Crystal  Symmetry  Case  Theory  Remark  Result  experiment
PbZrO3 (001) [Pbam] with a BaZrO3 (100) [Pm-3m] overlayer  -  -  r2SCAN+rVV10 with HSE06 band edges  -  ΔE_v (BaZrO3 relative to PbZrO3) -0.60 eV; ΔE_c (BaZrO3 relative to PbZrO3) 0.55 eV  -
Ag2TaF8 (silver tantalum fluoride)  No. 12  -  r2SCAN+rVV10  -  plasma energy ħω_p 1.62 eV; Fermi-surface rms average of v_F 3.66 ×10⁵ m/s; interconnect figure of merit ρλ 68.2 ×10⁻¹⁶ Ω m²; lowest Drude plasma frequency 0.03 eV; ħω_p (max) 2.80 eV; best-axis ρλ 22.8 ×10⁻¹⁶ Ω m²  -
wurtzite AlN  P63mc  -  r²SCAN  -  thermal expansion coefficient along the a axis at 300 K 3.4 ppm/°C; linear thermal expansion coefficient α_b at 300 K 3.4 ppm/°C; coefficient of thermal expansion (CTE) in the c direction at 300 K 2.6 ppm/°C  linear thermal expansion coefficient = 5.3 10⁻⁶/K (wurtzite, in the basal plane, 293 to 1073 K, X-ray diffraction), linear thermal expansion coefficient = 4.15 10⁻⁶/K (hexagonal, along c)
Sr2Zn2GeSn  No. 187  at the lattice parameters of Ba2Zn2GeSn  r²SCAN  doubtful  near-Fermi-level density of states (DOS, window half-width ≈ 0.2 eV) 0.253 states/eV per atom; isotropically averaged Drude plasma energy 1.977 eV; ħω_p,ab 2.329 eV; Drude plasma energy ħω_p along the c axis 0.932 eV  -